According to r2SCAN meta-GGA, SnSF2 (P4/nmm) has a cell volume (32 atoms) of 661.1 Å³ and a volume per atom of 20.66 Å³. According to r2SCAN meta-GGA, Ag7Zn4Al (C2/m) has a unit cell volume (Z = 2) of 382.6 Å³. According to GGA-PBE, L12 CoPd3 has a unit cell volume (Z = 1) of 57.76 Å³. According to MACE-MPA-0+D3(BJ) (machine-learned potential), Ba2O3Zn (Pnma) has a conventional cell volume of 417.9 Å³ and a number of atoms in the cell of 24. At the PET-OMAD-S (machine-learned potential) level, Ag5Pt4 (I4/mmm) shows a unit cell volume of 284.2 Å³, a number of atoms in the cell of 18 and a volume per atom of 15.79 Å³. According to HSE06 hybrid DFT, InN3ScY (P4/nmm) has a volume of the unit cell (Z = 2) of 154.3 Å³ and a volume per atom of 12.86 Å³. According to r2SCAN+rVV10, ClO3RuSr2 (P4/nmm) has a volume of the conventional unit cell of 220.9 Å³ and a number of formula units Z of 2. According to HSE06 hybrid DFT, B4PSb3 (R3m) has a volume of the unit cell (hexagonal axes, 24 atoms) of 390.4 Å³. At the r2SCAN meta-GGA level, Ta2VN3 (P-6) shows a conventional cell volume of 64.29 Å³ and a number of formula units Z of 1. According to GGA-PBE, N3PY4 (Pm-3m) has a cell volume V (8 atoms) of 135.4 Å³ and a volume per atom of 16.92 Å³. At the r2SCAN meta-GGA level, BaCaGe (Pnma) shows a cell volume V of 400.3 Å³ and a number of atoms in the cell of 12. At the r2SCAN+D3(BJ)-ATM level, Ba4O12Sc2SnTa (I4/mmm) shows a cell volume (Z = 2) of 562.9 Å³ and a volume per atom of 14.07 Å³. At the DFT-LDA level, Al5Bi3Se3 (Pmm2) shows a cell volume of 317.5 Å³ and a number of formula units Z of 1. According to r2SCAN+rVV10, Al3AsS3 (Cm) has a cell volume of 309.7 Å³ and a number of formula units Z of 2. At the PET-MAD-S 1.6 (machine-learned potential) level, AlAuCu (Ama2) shows a volume of the conventional unit cell (Z = 4) of 173.0 Å³. According to PBE0, BaThO3 (barium thorate) (Imma) has a volume of the conventional unit cell of 364.2 Å³ and a number of formula units Z of 4.